DFT results

When K5TaO4Cl2 (Amm2) is calculated with r2SCAN, the electron density-of-states effective mass is 0.56 m₀, the CB effective density of states at 300 K is 1e+19 cm⁻³, the spacing of the two lowest CBs is 1.59 eV, the effective mass (holes) is 4.9 m₀, the hole DOS effective mass is 8.8 m₀ and the effective valence band density of states (300 K) is 6.5e+20 cm⁻³. When ZnNiPdO4 (Imma, no. 74) is calculated with r2SCAN+U, the electron density-of-states effective mass is 0.63 m₀, the CB effective density of states at 300 K is 1.3e+19 cm⁻³, the energy separation to the next conduction band of the same spin is 0.00 eV, the effective mass (holes) is 2.3 m₀, the hole DOS effective mass is 5.0 m₀ and the effective valence band density of states (300 K) is 2.8e+20 cm⁻³. We ran r2SCAN+rVV10 on C15H11NO4 (P-1, no. 2) and found that its electron density-of-states effective mass is 4.1 m₀, its CB effective density of states at 300 K is 2.1e+20 cm⁻³, its spacing of the two lowest CBs is 0.18 eV, its effective mass (holes) is 3.4 m₀, its hole DOS effective mass is 5.5 m₀ and its effective valence band density of states (300 K) is 3.2e+20 cm⁻³. We ran r2SCAN on LiSiS2 (P2/m, no. 10) and found that its electron density-of-states effective mass is 1.2 m₀, its CB effective density of states at 300 K is 3.5e+19 cm⁻³, its spacing of the two lowest CBs is 0.04 eV, its effective mass (holes) is 0.85 m₀, its hole DOS effective mass is 3.2 m₀ and its effective valence band density of states (300 K) is 1.4e+20 cm⁻³.